According to DFT (r2SCAN), CrFeCoPb (F-43m) (remark: another spin order may be lower) has a total spin moment of 5.42 μB per formula unit.

At the DFT (r2SCAN) level, Hf3TiN (C2/m) shows a total spin moment of 0.00 μB per formula unit.

According to PBEsol+SOC, Sc5CoGa4 (P4/mmm) has a total spin moment of 0.57 μB per formula unit.

At the r2SCAN+rVV10 level, Li3AgGe (P63mc) shows a total spin moment of 0.00 μB per formula unit.